Calculated properties

GaLa₅Te₈ [I4̄, no. 82] | r2SCAN and r2SCAN+rVV10 | clamped-ion dielectric permittivity ε(∞): 11.4 | ionic dielectric constant ε_ion: 20.6 | refr. index: 3.37 | birefringence: 0.072 | electronic zero-frequency reflectivity R(0): 0.294 | electronic part of the polarisability (αel): 83.5 Å³ per formula unit
Pt₅Sc₄Zr [P4/mmm, no. 123] | r²SCAN | D(EF): 0.68 per eV per atom
CoO₆P₂ [C2/c, no. 15], absolute temperature 600 K | r2SCAN+U | cubic-to-harmonic force ratio in percent at classical thermal displacements: 19 | 4ph percentage of the scattering rate of heat-carrying modes: 26 | percentage of lattice thermal conductivity from wave-like tunnelling: 21
CoFe₄Mn₃ [P2/m, no. 10] | GGA-PBEsol | magnetic moment per atom: 1.66 μ_B/atom
Ag₅BiO₄ [P2₁/c, no. 14] | r²SCAN | bulk modulus K: 60 GPa
amorphous Al/B-doped SiO₂ (12 cation % Al and 7 cation % B) | r2SCAN+rVV10 (remark: a learned potential made the glass; the cells have voids; this method failed its lab check; its conductivities tend to be low) | kAF (T = 300 K): 0.891 W/mK | 300 K thermal diffusivity: 0.544 mm²/s
ordered Sr₀.₅Ca₀.₅P [P6̄2m, no. 189], absolute temperature 600 K | r2SCAN+rVV10 | wavenumber below which modes carry 50% of the heat in a polycrystal with 100 nm grains: 78 1/cm | wavenumber below which modes carry 90% of the heat in a polycrystal with 100 nm grains: 183 1/cm
Br₆PaTl₂ [P2₁/c, no. 14] | r2SCAN+rVV10 | Tl-projected ⟨ωph⟩: 37 1/cm | Pa-projected ⟨ωph⟩: 102 1/cm | Br-projected ⟨ωph⟩: 92 1/cm